Computed values

When an In interstitial (In_{i}) in ordered In0.75Al0.25Sb [P-43m] is calculated with HSE06 (remark: further charges may be stable), the donor level (+1/0) above E_v is 0.84 eV and the donor level (+1/0) below E_c is 0.00 eV.
When Ga on Be's site in BeTe [F-43m] is calculated with DD-RSH-CAM (remark: further charges may be stable), the transition level (+1/-1) above E_v is 2.34 eV and the transition level (+1/-1) below E_c is 0.61 eV.
When Y-site Co (Co_{Y}) in Y2(CO3)3 [I213] is calculated with r2SCAN with HSE06 band edges (remark: further charges may be stable), the acceptor level (0/-1) above E_v is 2.72 eV, the acceptor level (0/-1) below E_c is 5.01 eV, the double acceptor level (-1/-2) above E_v is 6.41 eV and the double acceptor level (-1/-2) below E_c is 1.32 eV.
When a Mg vacancy defect (Vac_{Mg}) in Mg2Ge3O8 [C2/m] is calculated with r2SCAN with HSE06 band edges, the double acceptor level (-1/-2) above E_v is 2.42 eV and the double acceptor level (-1/-2) below E_c is 2.89 eV.
When O-site Cl (Cl_{O}) in ilmenite-type ZnGeO3 is calculated with HSE06, the donor level (+1/0) above E_v is 4.40 eV and the donor level (+1/0) below E_c is 0.02 eV.
We ran HSE06 on O-site N (N_{O}) in fresnoite (Ba2TiSi2O8) (site 2b at 0.5 0 0.37) and found that its donor level (+1/0) above E_v is 0.89 eV, its donor level (+1/0) below E_c is 4.96 eV, its acceptor level (0/-1) above E_v is 2.09 eV and its acceptor level (0/-1) below E_c is 3.75 eV.
When an O interstitial (O_{i}) in BaPdTeO6 [P312] is calculated with r2SCAN with HSE06 band edges, the donor level (+1/0) above E_v is 1.06 eV and the donor level (+1/0) below E_c is 2.26 eV.
We ran r2SCAN with HSE06 band edges on an O interstitial (O_{i}) in Ra2In2O5 [Ima2] (remark: further charges may be stable) and found that its double acceptor level (-1/-2) above E_v is 1.05 eV and its double acceptor level (-1/-2) below E_c is 0.84 eV.
When Si on O's site in amorphous SiO2 (mean over sites) is calculated with HSE06 (remark: this method failed its lab check; a learned potential made the glass; HSE06 spreads holes too much in silica), the double acceptor level (-1/-2) above E_v is 7.00 eV, the double acceptor level (-1/-2) below E_c is 0.49 eV, the transition level (+2/0) above E_v is 3.19 eV, the transition level (+2/0) below E_c is 4.31 eV, the transition level (0/-2) above E_v is 6.52 eV and the transition level (0/-2) below E_c is 0.97 eV.
When O-site F (F_{O}) in benitoite-type KMgP3O9 (site 12l at 0.07 0.41 0.12) is calculated with HSE06, the transition level (+1/-1) above E_v is 4.37 eV and the transition level (+1/-1) below E_c is 2.65 eV.
When O-site N (N_{O}) in Li2GeO3 [Cmc21] (site 4a at 0 0.37 0.86) is calculated with HSE06 (remark: further charges may be stable), the acceptor level (0/-1) above E_v is 2.39 eV and the acceptor level (0/-1) below E_c is 3.28 eV.
When a Cu vacancy defect (Vac_{Cu}) in CaCu2O4 [I41/a] is calculated with HSE06, the double donor level (+2/+1) above E_v is 0.41 eV and the double donor level (+2/+1) below E_c is 1.86 eV.
When a S interstitial (S_{i}) in Tl3BS3 [P21/m] is calculated with r2SCAN with HSE06 band edges (remark: further charges may be stable), the transition level (0/-2) above E_v is 1.09 eV and the transition level (0/-2) below E_c is 0.66 eV.
We ran r2SCAN+rVV10 with HSE06 band edges on a Cu vacancy defect (Vac_{Cu}) in Cu2GaAlTe4 [I-4] (site 2c at 0 0.5 0.25) and found that its acceptor level (0/-1) above E_v is 0.04 eV and its acceptor level (0/-1) below E_c is 1.55 eV.
When a Br vacancy defect (Vac_{Br}) in NdMoO4Br [P-1] (site 2i at 0.24 0.03 0.48) is calculated with r2SCAN with HSE06 band edges (remark: further charges may be stable; 4f levels left out), the donor level (+1/0) above E_v is 1.95 eV and the donor level (+1/0) below E_c is 1.12 eV.
We ran r2SCAN with HSE06 band edges on H in an interstitial position (H_{i}) in beta-AgVO3 [Cm] and found that its donor level (+1/0) above E_v is 1.64 eV and its donor level (+1/0) below E_c is 1.21 eV.
When C on Si's site next to Mg on Si's site in beta-Si3N4 [P63/m] is calculated with r2SCAN (remark: the host may rearrange around C_Si–Mg_Si(+1)), the donor level (+1/0) above E_v is 0.01 eV.
We ran HSE06 on a Mo vacancy defect (Vac_{Mo}) in double perovskite Sr2MgMoO6 [I4/m] (remark: further charges may be stable) and found that its transition level (+4/+3) above E_v is 0.72 eV, its transition level (+4/+3) below E_c is 2.82 eV, its triple donor level (+3/+2) above E_v is 1.17 eV, its triple donor level (+3/+2) below E_c is 2.37 eV, its transition level (+2/-2) above E_v is 2.11 eV and its transition level (+2/-2) below E_c is 1.44 eV.
We ran HSE06 on interstitial Ti in amorphous Ta2O5 (mean over sites) (remark: this method failed its lab check; a learned potential made the glass) and found that its donor level (+1/0) above E_v is 4.54 eV, its donor level (+1/0) below E_c is 0.35 eV, its transition level (+3/+1) above E_v is 3.97 eV and its transition level (+3/+1) below E_c is 0.91 eV.
When O-site C (C_{O}) in NASICON-type RbSn2(PO4)3 (site 18f at 0.04 0.22 0.2) is calculated with HSE06, the transition level (+2/-1) above E_v is 3.30 eV, the transition level (+2/-1) below E_c is 2.40 eV, the double acceptor level (-1/-2) above E_v is 4.74 eV and the double acceptor level (-1/-2) below E_c is 0.96 eV.
When Co on Cd's site in Ag2CdO4 [I41/a] is calculated with HSE06, the donor level (+1/0) above E_v is 0.99 eV and the donor level (+1/0) below E_c is 1.16 eV.
When Mg-site Eu (Eu_{Mg}) in olivine-type Mg2SiSe4 (site 4c at 0.23 0.25 0.49) is calculated with HSE06, the donor level (+1/0) above E_v is 0.52 eV and the donor level (+1/0) below E_c is 2.54 eV.
When H in an interstitial position (H_{i}) in Sr2RhSbO6 [P21/c] is calculated with HSE06, the donor level (+1/0) above E_v is 1.93 eV and the donor level (+1/0) below E_c is 0.10 eV.
When interstitial H in beta-Ga2Se3 [Cc] is calculated with r2SCAN with HSE06 band edges, the transition level (+1/-1) above E_v is 1.50 eV and the transition level (+1/-1) below E_c is 0.60 eV.